Simulation summary

TiMo3 in P4/mmm / PBEsol / elastic Debye temperature 432.1 K
Al4TiSnO10 in Amm2 / PBEsol / elastic Debye temperature 694.4 K
BaNiGe2 in Cmcm / r2SCAN / elastic Debye temperature 279.2 K
Pd2Au2Ag3 in C2/m / PBEsol / elastic Debye temperature 241.3 K
In2SiGeO7 in P21 / MACE-MPA-0+D3(BJ) (machine-learned potential) / elastic Debye temperature 453.4 K
Mn5Au in Cmmm / MACE-MPA-0 (machine-learned potential) / elastic Debye temperature 333.8 K
Zr3GeAs in Cmcm / PBEsol / elastic Debye temperature 286.9 K
IrCoSi2 in Pmn21 / PBEsol / elastic Debye temperature 456.9 K
anatase TiO2 in I41/amd / MACE-MPA-0 (machine-learned potential) / elastic Debye temperature 567.2 K [experiment: TiO2 (phase not stated): Debye temperature 760 K (calorimetric, low-temperature limit)]
Ga2Al2As3Sb in Cmm2 / GFN1-xTB (tight binding) / elastic Debye temperature 254.9 K
Ta4ReWMnCr in Pmm2, 1 + 1 superlattice / PET-OMat-S (machine-learned potential) / elastic Debye temperature 329.0 K
MgYScHfO6 in R3 / SevenNet-0 (machine-learned potential) / elastic Debye temperature 481.5 K
RbKAuAs in P21/m / PBEsol / elastic Debye temperature 144.1 K
TiWSi2O8 in Imm2 / PBEsol (remark: doubtful) / elastic Debye temperature 684.5 K
Sr2Li2BiSbTe6 in Pm, 1 + 1 superlattice / PET-OMAD-S (machine-learned potential) / elastic Debye temperature 174.1 K
CuInSeS in Pmm2, 1 + 1 superlattice / PBEsol+D3(BJ) / elastic Debye temperature 246.4 K
BaCa2FeO5 in Immm / PET-OMat-S (machine-learned potential) / elastic Debye temperature 456.2 K
Zr3MoW2Si3 in Amm2 / PBEsol / elastic Debye temperature 422.8 K
Ba2UCrO6 in Fm-3m / PBEsol / elastic Debye temperature 432.4 K
NaAlS2 in I-42d / PBEsol / elastic Debye temperature 280.3 K
LuZrN2 in P4/mmm / r2SCAN / elastic Debye temperature 590.9 K
SrGaTlS4 in P4/nbm / PBEsol / elastic Debye temperature 233.0 K
CsRbBr2I4 in R-3m / LDA / elastic Debye temperature 114.4 K
Mo3Ag2Cu3 in Amm2 / PBEsol / elastic Debye temperature 244.0 K
InGa5NPSb4 in Pmm2 / PET-OMat-S (machine-learned potential) / elastic Debye temperature 272.6 K
Li2CuPS4 in I-4 / HSEsol / elastic Debye temperature 351.6 K
TiV3N in P4/mmm / PBEsol / elastic Debye temperature 412.9 K